Calculated properties

At the HSE06+D3 level, I4 Pd1 Pt1 [C2221] shows a cell volume (Z = 4) of 733.0 Å³ and a volume per atom of 30.54 Å³. According to r2SCAN+U+rVV10, Cl8 Cs1 Fe2 Ni1 [C2/m] has a cell volume (Z = 2) of 644.4 Å³ and a volume per atom of 26.85 Å³.